Calculated properties

[r2SCAN+rVV10] trigonal GaAl3Ge4As4O24 [P-3]: formation energy = -1.98 eV per atom
[LDA] tetragonal MgCdSi2P4 [I-4]: formation energy = -0.33 eV per atom
[r2SCAN+rVV10] triclinic Li2CaThCl8 [P-1]: formation energy = -2.42 eV per atom
[r2SCAN+rVV10] rhombohedral Be(NO3)F [R32]: formation energy = -1.46 eV per atom